Calculated properties

GeSe$_{4}$Sn$_{3}$ (Pm), temperature: 900, bands: hse06, carriers: electrons, doping: 19 by phonons at Γ and the response to a field (r2SCAN+rVV10) -> static relative permittivity supplied to AMSET 28.6, effective polar optical phonon energy 21 meV
Cd2NiO4 (P4122), temperature: 600, bands: hse06, carriers: holes, doping: 19 by phonons at Γ and the response to a field (r2SCAN+U) -> static relative permittivity supplied to AMSET 16.4, effective polar optical phonon energy 35 meV